First-principles data

## ordered TiPtSn0.5Si0.5 (Pm), gallium incorporated on the silicon sublattice, site 1a at 0.25 0 0.24, in the growth that favours it most
r²SCAN with HSE06 band edges results
formation energy with Fermi level in mid gap: -0.31 eV

## I3 Nd1 O9 (P21/c), hafnium incorporated on the neodymium sublattice, in equilibrium with the phases into which the crystal would decompose
r²SCAN with HSE06 band edges results
formation energy with Fermi level in mid gap: 2.05 eV

## Ca7 Ge3 H3 Li1 (Pnma), lanthanum incorporated on the calcium sublattice, site 8d at 0.09 0.11 0.94, in the growth that favours it most
r²SCAN with HSE06 band edges results
formation energy with Fermi level in mid gap: 0.16 eV

## Ba1 Se2 (C2/c), antimony incorporated on the selenium sublattice, in the growth that favours it most
r²SCAN+rVV10 with HSE06 band edges results
formation energy with Fermi level in mid gap: 2.16 eV

## 6H-perovskite Ba3MgSb2O9, nitrogen incorporated on the oxygen sublattice, site 6h at 0.52 0.04 0.25, in the growth that favours it most
r²SCAN with HSE06 band edges results
formation energy with Fermi level in mid gap: 2.77 eV

## MgZnSe2 (Pna21), Zn on Mg's site, in the growth that favours it most
r²SCAN+rVV10 with HSE06 band edges results
formation energy with Fermi level in mid gap: 0.02 eV

## Al1 Ca3 N3 (P21/c), silicon incorporated on the aluminum sublattice, in the growth that favours it most
r²SCAN with HSE06 band edges results
remark: further charges may be stable
formation energy with Fermi level in mid gap: 0.31 eV

## beta-GeSe2, bromine incorporated on the selenium sublattice, site 4e at 0.23 0.12 0.9, in the growth that favours it most
r²SCAN+rVV10 with HSE06 band edges results
formation energy with Fermi level in mid gap: 1.11 eV

## wurtzite InSb, zirconium incorporated on the indium sublattice, in the growth that favours it most
r²SCAN+rVV10 with HSE06 band edges results
formation energy with Fermi level in mid gap: 1.79 eV

## Al1 Ca1 O5 Ta1 (C2/c), silicon incorporated on the aluminum sublattice, in the growth that favours it most
r²SCAN with HSE06 band edges results
remark: further charges may be stable
formation energy with Fermi level in mid gap: -1.26 eV

## stannite Ag2ZnSnS4, tin vacancy, in the growth that favours it most
r²SCAN with HSE06 band edges results
remark: further charges may be stable
formation energy with Fermi level in mid gap: 2.47 eV

## B3 Ca4 K1 O9 (Ama2), interstitial hydrogen atom, in the growth that favours it most
r²SCAN with HSE06 band edges results
formation energy with Fermi level in mid gap: 1.35 eV